Computed values

When Ni26Pt5AuGe29Si2B [Pm, monoclinic] is calculated with r2SCAN, the decomposition energy ΔE_d (compound minus competing phases) is 40 meV/atom and the DOS at the Fermi level is 0.27 per eV per atom.
We ran r2SCAN on In2Sn3Si2 [P1, triclinic] and found that its decomposition energy ΔE_d (compound minus competing phases) is 62 meV/atom, its cohesive energy is 3.35 eV/atom and its DOS at the Fermi level is 0.20 per eV per atom.
We ran r2SCAN on ZnRe2N4 [P6_3/mmc, hexagonal] and found that its decomposition energy ΔE_d (compound minus competing phases) is 25 meV/atom.
When TiMoAl2Si2 [C2, monoclinic] is calculated with r2SCAN, the decomposition energy ΔE_d (compound minus competing phases) is 96 meV/atom and the DOS at the Fermi level is 0.40 per eV per atom.